Calculated properties

At the DD-RSH-CAM level, a Ti_i center in ferroelectric LiNbO3 shows a zero phonon line (hole capture at charge +3) of 3.93 eV, a relaxation energy (hole capture at charge +3) of 1.31 eV, a mean phonon energy (hole capture at charge +3) of 78 meV, a lower bound on the Huang Rhys factor (hole capture at charge +3) of 16.8, a classical barrier to nonradiative capture (hole capture at charge +3) of 1.31 eV and an emission peak if radiative (hole capture at charge +3) of 2.62 eV. At the r²SCAN with HSE06 band edges level, Ho on Ag's site in Ag2BeGeSe4 in I-4 (site 2c at 0 0.5 0.25) (remark: further charges may be stable) shows a zero phonon line (hole capture at charge +1) of 1.03 eV, a relaxation energy (hole capture at charge +1) of 0.39 eV, a mean phonon energy (hole capture at charge +1) of 20 meV, a classical barrier to nonradiative capture (hole capture at charge +1) of 0.26 eV, an emission peak if radiative (hole capture at charge +1) of 0.64 eV and an emission width at 300 K (hole capture at charge +1) of 0.34 eV.